First-principles data

Within DFT (PBEsol), baddeleyite (zirconium(IV) oxide) (applied [010]–[100] shear of +4.5%) (remark: doubtful) is found to have an effective mass of electrons of 1.47 m_e.
Within r2SCAN+U, NiAs$_{2}$O$_{4}$ (space group #135) is found to have a Pugh's ratio B/G of 2.35, a longitudinal sound velocity v$_{L}$ of 4.91 km/s, a transverse sound velocity of 2.55 km/s, an average speed of sound of 2.86 km/s, a Debye temperature (Θ$_{D}$) of 355 K and a minimum lattice contribution to the thermal conductivity of 0.97 W/(m K).
Within r2SCAN meta-GGA, a (3 1 1) slab of Pd$_{3}$In intermetallic (space group #221) (7.2 Å thick) is found to have an electronic density of states near the Fermi level (within about 0.2 eV) of 0.689 states/eV per atom.
ZrTeS4 (space group Pmn21) was studied in r2SCAN+rVV10, where its enthalpy of formation equals -0.85 eV/atom.
η-Ti$_{3}$N$_{2}$ was studied in DFT (PBEsol), where its bulk elastic modulus equals 211 GPa.
the lithium lanthanum tantalum oxide Li$_{2}$LaTa$_{2}$O$_{7}$ (space group #139) was studied in r2SCAN meta-GGA, where its λ at the reflectance dip equals 480 nm and its reflectance at the local minimum of the reflection spectrum equals 5 %.
NdCuTe2 (space group P21/c) was studied in HSE06 hybrid DFT (remark: 4f levels left out), where its calculated lowest direct bandgap equals 1.13 eV and its calculated electronic band gap E$_{g}$ with SOC included equals 0.91 eV.
Within r2SCAN + SOC, Sc$_{3}$FeCo$_{2}$ intermetallic (space group #123) is found to have a m$_{L}$(Co) with spins along the c direction of 0.040 μ_B and a m$_{L}$(Co) with spins along the a direction of 0.042 μ_B.